Calculated properties

InSe in C2/m | HSE06 | calculated monolayer band gap 2.44 eV
HgI2/ZrSe3 vdW heterojunction | r²SCAN+rVV10 with HSE06 band edges (remark: this method failed a lab check: barrier for holes) | valence band offset of ZrSe3 with respect to HgI2 0.704 eV
Rb3SmP2S8 in P21, (10-2) facet, outermost layer S, subsurface 2 S | r²SCAN+rVV10 | surface energy 0.33 J/m^2
Mn2Ge in P63/mmc, shear strain of +1.5% between the [0001] and [11-20] directions | PBEsol | softest optical mode frequency at q = 0 (negative if unstable) -55.83 cm-1
Fe2Co3Ge in P-3m1, -1% [0001] uniaxial strain | PBEsol | volume 11.1 Å³/atom
SrCa2P2 in P-3m1, strontium self-interstitial (Sr(i)), at the allowed chemical potentials that minimize its formation energy | r²SCAN+rVV10 with HSE06 band edges (remark: further charges may be stable) | formation energy (charge +2, Fermi level at VBM) -2.06 eV | formation energy (charge +1, Fermi level at VBM) 0.01 eV | formation energy (charge 0, Fermi level at VBM) 2.27 eV
Rb2PbCl6 in Fm-3m | r²SCAN+rVV10 | formation energy -1.63 eV/atom; vs expt.: formation enthalpy -1293 kJ/mol (single crystal, 298 K)
Au3In2Sb2 in C2/m | r²SCAN | absolute value of eQV_zz/h at the antimony nucleus 150 MHz | highest nuclear quadrupole resonance frequency of antimony 42.7 MHz